- HfTiMnRh (space group P4mm), (110) surface, 4.4 Å film: PBEsol+DMFT γ 57.84 mJ/(mol K²)
- orthorhombic RbMnUS3 (space group Cmcm): r2SCAN+rVV10 distance to the convex hull 14 meV/atom, cohesive energy (E_coh) 4.82 eV per atom, electronic density of states at the Fermi level N(EF) 0.21 per eV per atom, bare Sommerfeld coefficient 2.94 mJ/(mol K²), crystallographic density Dx 5.09 g cm⁻³, formation energy with SOC -1.559 eV per atom
- cubic Zr2Mn6B (space group Fm-3m): PBEsol+DMFT γ 93.33 mJ/(mol K²)
- monoclinic RuPSe (space group P21/c): r2SCAN meta-GGA phonon contribution to the entropy (T = 50 K) 2.4 J/(mol K), phonon contribution to the entropy (T = 100 K) 14.7 J/(mol K), phonon contribution to the entropy (T = 200 K) 45.0 J/(mol K), phonon contribution to the entropy (T = 298 K) 69.6 J/(mol K), phonon contribution to the entropy (T = 600 K) 118.2 J/(mol K), phonon contribution to the entropy (T = 1000 K) 155.7 J/(mol K)
- monoclinic NbSe3 (space group P21/m): r2SCAN+rVV10 constant-volume heat capacity at 50 K 26.4 J/(mol K), constant-volume heat capacity at 100 K 62.4 J/(mol K), constant-volume heat capacity at 200 K 87.2 J/(mol K), constant-volume heat capacity at 298 K 93.6 J/(mol K), constant-volume heat capacity at 600 K 98.4 J/(mol K), constant-volume heat capacity at 1000 K 99.2 J/(mol K)
- orthorhombic SiC (space group I212121): PET-OMAD-S (machine-learned potential) lowest optical phonon frequency at Γ (imaginary shown as negative) 256.2 cm^-1, direction-averaged CLTE at room temperature 1.122 10⁻⁶/K, heat-capacity-weighted average of the mode Grüneisen parameters at room temperature 0.252, isobaric heat capacity Cp at room temperature 30.96 J/(mol K), entropy at 298.15 K 23.10 J/(mol K) [measured: SiC (hexagonal, P63mc): standard entropy = 3.94 cal/(mol K) (298.15 K); SiC (phase not stated): linear thermal expansion coefficient = 4.5 10⁻⁶/K, Grüneisen parameter = 0.76 (300 K), heat capacity = 26.8 J/(mol K) (ceramic, 298 K, sintered)]
- monoclinic Ta3TiCN3 (space group Pm): PBEsol+DMFT γ 12.296 mJ/(mol K²)
- zinc-blende MgSe (space group F-43m): r2SCAN+rVV10 phonon contribution to the entropy (T = 50 K) 8.0 J/(mol K), phonon contribution to the entropy (T = 100 K) 22.2 J/(mol K), phonon contribution to the entropy (T = 200 K) 46.8 J/(mol K), phonon contribution to the entropy (T = 298 K) 64.2 J/(mol K), phonon contribution to the entropy (T = 600 K) 97.4 J/(mol K), phonon contribution to the entropy (T = 1000 K) 122.6 J/(mol K) [measured: MgSe (phase not stated): standard entropy = 62.8 J/(mol K) (298 K)]
- VCo4Al5 (space group P4/mmm), (101) surface, 8.3 Å film: PBEsol+DMFT γ 60.69 mJ/(mol K²)
- Sc3Cu2Ga2 (space group Immm): r2SCAN meta-GGA distance to the convex hull 37 meV/atom, cohesive energy (E_coh) 4.14 eV per atom, electronic density of states at the Fermi level N(EF) 0.56 per eV per atom, bare Sommerfeld coefficient 9.31 mJ/(mol K²), crystallographic density Dx 5.38 g cm⁻³
- La4Au5Zn3 (space group Pm): r2SCAN meta-GGA distance to the convex hull 7 meV/atom, cohesive energy (E_coh) 3.88 eV per atom, electronic density of states at the Fermi level N(EF) 0.63 per eV per atom, bare Sommerfeld coefficient 17.9 mJ/(mol K²), crystallographic density Dx 10.36 g cm⁻³, formation energy with SOC -0.797 eV per atom
- cubic LiMg2Ga (space group Fm-3m): r2SCAN meta-GGA distance to the convex hull 3 meV/atom, cohesive energy (E_coh) 2.16 eV per atom, electronic density of states at the Fermi level N(EF) 0.22 per eV per atom, bare Sommerfeld coefficient 2.08 mJ/(mol K²), crystallographic density Dx 2.87 g cm⁻³
- tetragonal VMn2Zn (space group P4/mmm), (110) slab, 4.1 Å thick: PBEsol+DMFT γ 64.96 mJ/(mol K²)
- Sc2Co3Cu2Au2 (space group Fmm2): PBEsol+DMFT γ 68.094 mJ/(mol K²)
- hexagonal Ni2Co3Pd (space group P-6m2), (11-20) biaxial strain, ε = -0.5%: PBEsol+DMFT γ 152.88 mJ/(mol K²)
- orthorhombic Sc5GaN6 (space group Pmmm): DFT (PBEsol) lowest optical phonon frequency at Γ (imaginary shown as negative) 84.05 cm^-1, direction-averaged CLTE at room temperature 9.608 10⁻⁶/K, heat-capacity-weighted average of the mode Grüneisen parameters at room temperature 2.107, isobaric heat capacity Cp at room temperature 234.2 J/(mol K), entropy at 298.15 K 203.5 J/(mol K)
- trigonal SrZn2As2 (space group P-3m1): r2SCAN meta-GGA phonon contribution to the entropy (T = 50 K) 21.5 J/(mol K), phonon contribution to the entropy (T = 100 K) 69.0 J/(mol K), phonon contribution to the entropy (T = 200 K) 141.0 J/(mol K), phonon contribution to the entropy (T = 298 K) 187.5 J/(mol K), phonon contribution to the entropy (T = 600 K) 273.0 J/(mol K), phonon contribution to the entropy (T = 1000 K) 336.0 J/(mol K)
- orthorhombic Mg2Ag3Al (space group Cmmm): r2SCAN meta-GGA distance to the convex hull 11 meV/atom, cohesive energy (E_coh) 2.77 eV per atom, electronic density of states at the Fermi level N(EF) 0.22 per eV per atom, bare Sommerfeld coefficient 3.18 mJ/(mol K²), crystallographic density Dx 6.40 g cm⁻³
- Ba4Pd3In (space group Pmm2): r2SCAN meta-GGA distance to the convex hull 52 meV/atom, cohesive energy (E_coh) 3.39 eV per atom, electronic density of states at the Fermi level N(EF) 0.57 per eV per atom, bare Sommerfeld coefficient 10.80 mJ/(mol K²), crystallographic density Dx 6.10 g cm⁻³
- tetragonal SrVRuAs2 (space group I-4m2): r2SCAN meta-GGA distance to the convex hull 57 meV/atom, cohesive energy (E_coh) 4.47 eV per atom, electronic density of states at the Fermi level N(EF) 0.35 per eV per atom, bare Sommerfeld coefficient 4.15 mJ/(mol K²), crystallographic density Dx 6.37 g cm⁻³
- YCuSe2 (space group C2/m): r2SCAN meta-GGA lowest optical phonon frequency at Γ (imaginary shown as negative) 68.75 cm^-1, direction-averaged CLTE at room temperature 13.95 10⁻⁶/K, heat-capacity-weighted average of the mode Grüneisen parameters at room temperature 1.369, isobaric heat capacity Cp at room temperature 97.48 J/(mol K), entropy at 298.15 K 151.16 J/(mol K)
- tetragonal Ti4NiGe3 (space group I4/mcm): r2SCAN meta-GGA distance to the convex hull 103 meV/atom, cohesive energy (E_coh) 5.02 eV per atom, electronic density of states at the Fermi level N(EF) 0.66 per eV per atom, bare Sommerfeld coefficient 12.40 mJ/(mol K²), crystallographic density Dx 6.46 g cm⁻³
- tetragonal Mn5B3 (space group I4/mcm): PBEsol+DMFT γ 71.192 mJ/(mol K²)
- monoclinic CsInP2O7 (space group P21/c): r2SCAN meta-GGA phonon contribution to the entropy (T = 50 K) 28 J/(mol K), phonon contribution to the entropy (T = 100 K) 75 J/(mol K), phonon contribution to the entropy (T = 200 K) 158 J/(mol K), phonon contribution to the entropy (T = 298 K) 226 J/(mol K), phonon contribution to the entropy (T = 600 K) 374 J/(mol K), phonon contribution to the entropy (T = 1000 K) 502 J/(mol K)